Computed values

When TiV$_3$O$_8$ (Cm, no. 8) is calculated with r²SCAN, the magnetization M is 0.25 μB/atom.
We ran r2SCAN+rVV10 on SrGaAlSe4 (P4/nbm, #125) (at 600 kelvin) and found that its κ-weighted median phonon group velocity for transport along the most conductive direction is 1.7 km/s and its median lifetime of the phonons responsible for heat conduction along the easiest heat-flow direction is 5.3 ps.
We ran r2SCAN+U on Na$_2$MgCoF$_7$ (Imma, no. 74) and found that its E above hull is 6 meV/atom and its ρ$_{calc}$ is 3.25 g/cc.
When SrTiO$_3$(110) (Pm$\bar{3}$m) on InGaN$_2$(100) (Pmc2$_1$) [wurtzite (11-20)] is calculated with r2SCAN+rVV10 with HSE06 band edges, the valence band step from InGaN$_2$ to SrTiO$_3$ is -1.64 eV and the conduction band step from InGaN$_2$ to SrTiO$_3$ is 0.0994 eV.
We ran r²SCAN on Ti$_5$Ru$_6$In (Immm, no. 71) and found that its bare intraband plasma frequency ħω_p is 3.45 eV, its lowest bare plasma energy over all polarisations is 3.23 eV, its lowest bulk plasmon energy is 12.65 eV, its total solar absorptance of an opaque surface is 44 %, its daylight transmission at 10 nm thickness is 11 % and its hyperbolic bandwidth is 0.00 eV.
We ran r²SCAN on ScRuGe (P-62m) and found that its imaginary part of the dielectric constant due to interband transitions at 3 eV is 21 and its imaginary part of the dielectric constant due to interband transitions at 5 eV is 7.8.
When holes in the valence band of Na$_3$RhH$_6$ (Pnma, no. 62) is calculated with r2SCAN + SOC (remark: The holes are so heavy that they may hop rather than move in bands, which the calculation assumes), the 900 K Seebeck coefficient when doped to 1e+18 carriers per cubic centimeter is 927 μV/K, the 900 K Seebeck coefficient when doped to 1e+19 carriers per cubic centimeter is 731 μV/K, the 900 K Seebeck coefficient when doped to 1e+20 carriers per cubic centimeter is 533 μV/K and the 900 K Seebeck coefficient when doped to 1e+21 carriers per cubic centimeter is 338 μV/K.
When InTa$_2$F$_{11}$ (Ibam, no. 72) is calculated with HSE, the computed E$_g$^dir is 4.04 eV, the computed E$_g$ (with SOC) is 3.91 eV and the computed minimum vertical band gap in the presence of SOC is 3.92 eV.